First-principles data

monoclinic Ca₄LaO(BO₃)₃ (space group #8); r²SCAN; energy spacing of the two uppermost valence bands: 0.24 eV